According to r2SCAN, Sc$_3$Se$_3$S in I4$_1$32 has a magnetic moment per formula unit of 0.00 μB.
According to r2SCAN+rVV10, ZnGa$_6$Al in Pm has a total spin moment of 0.00 μB per formula unit.